Calculations on La3Ru2Sn7 [Cmmm, orthorhombic] with r²SCAN yield a reflectance at 450 nm of 48 %, a reflectance at 550 nm of 51 %, a reflectance at 633 nm of 50 % and a reflectance at 650 nm of 50 %. Calculations on Y8NiCu2 [C2/m, monoclinic] with r²SCAN yield a modulus of rigidity (G) of 21.8 GPa, a Young's modulus E of 57.5 GPa, a Poisson's ratio ν of 0.32, a theoretical density of 5.25 g/cc, an inverse volume compressibility of 52.7 GPa and an elastic anisotropy (universal index) of 1.3. Calculations on Sc2O3 (110) (Ia-3) contacted by Cu15Si4 (110) (I-43d) with r2SCAN+rVV10 with HSE06 band edges (remark: this method failed a lab check: a barrier's change between two metals on one substrate) yield a Schottky barrier height for electrons of 1.89 eV and a Schottky barrier height for holes of 3.79 eV. Calculations on interstitial O in RbDyO2 [R-3m] (in the growth that favours it most) with r2SCAN with HSE06 band edges (remark: further charges may be stable) yield a ΔHf (EF = E_VBM + Eg/2) of 2.11 eV.